AlW4Ta5 (P4/mmm, No. 123) by HSE06 hybrid DFT (remark: without LO-TO splitting) -> highest optical phonon frequency at Γ 321 cm-1
D019 Co3Ti, (0001) surface by r2SCAN meta-GGA -> surface formation energy 2.10 J/m^2